First-principles data

| compound | symmetry | method | result |
|---|---|---|---|
| Ta4V | I4/m, no. 87 | DFT-r2SCAN | unit cell volume (10 atoms) 172.2 Å³ |
| Ca3Zn2S5 | Pnma | DFT-r2SCAN | cell volume V (80 atoms) 1747 Å³; volume per atom 21.84 Å³ |